Computed values

crystal	space group	method	volume of the unit cell (20 atoms) [Å³]	volume per atom [Å³]
Ba2Pd3	Cmce	r²SCAN	509.2	25.46